DFT results

rhombohedral WUO₆ (R-3, no. 148) / HSE06+D3 / magnetic moment 0.0 μB/atom
tetragonal Ir₃Si (I4/mcm, no. 140) / r2SCAN / magnetic moment 0.0 μB/atom
CaIF (P4/nmm) / rev-vdW-DF2 / magnetic moment 0.0 μB/atom
orthorhombic Cs₂B₄O₇ (Fdd2, no. 43) / r²SCAN+rVV10 / magnetic moment 0.0 μB/atom
triclinic RhAgF₆ (P-1, no. 2) / r²SCAN+rVV10 / magnetic moment 0.2 μB/atom
cubic RuAgCs₂Cl₆ (Fm-3m, no. 225) / r²SCAN+rVV10 / magnetic moment 0.0 μB/atom
tetragonal PuAsSe (P4/nmm, no. 129) / PBEsol / magnetic moment 1.6 μB/atom
monoclinic WSnO₄ (C2/c, no. 15) / HSE06 / magnetic moment 0.0 μB/atom
hexagonal Nb₂Y₃Si₃ (P6₃/mcm, no. 193) / PBE / magnetic moment 0.0 μB/atom
trigonal ReLi₂Br₆ (P-31m, no. 162) / r²SCAN+rVV10 / magnetic moment 0.0 μB/atom
monoclinic FeO₂ (P2/c, no. 13) / r2SCAN / magnetic moment 0.0 μB/atom
orthorhombic NiRbPO₄ (Pna2₁, no. 33) / r²SCAN+U / magnetic moment 0.0 μB/atom
BaAg2Te2 (C2/m) / r2SCAN / magnetic moment 0.0 μB/atom
tetragonal TlRb₂F₃ (I4/mmm, no. 139) / r²SCAN+rVV10 / magnetic moment 0.0 μB/atom
monoclinic RuY₃I₃ (P2₁/m, no. 11) / r²SCAN+rVV10 / magnetic moment 0.0 μB/atom
SnTi₂C MAX phase (P6₃/mmc, no. 194) / r2SCAN / magnetic moment 0.0 μB/atom
SnF3 (Fm-3m) / r2SCAN / magnetic moment 0.0 μB/atom
cubic ZrO2 (Fm-3m) / r2SCAN / magnetic moment 0.0 μB/atom
Ca4Mg3H14 (P-62m) / r²SCAN+rVV10 / magnetic moment 0.0 μB/atom
Heusler GaTaRu₂ (Fm-3m, no. 225) / r2SCAN / magnetic moment 0.0 μB/atom
Li2Fe2NbO6 (P1) / r²SCAN+U / magnetic moment 0.0 μB/atom
monoclinic NiLiO₂ (P2₁/c, no. 14) / r²SCAN+U / magnetic moment 0.0 μB/atom
KAuPo (I-4m2) / r²SCAN+rVV10 / magnetic moment 0.0 μB/atom
Ba4ZrO6 (R-3c) / r2SCAN / magnetic moment 0.0 μB/atom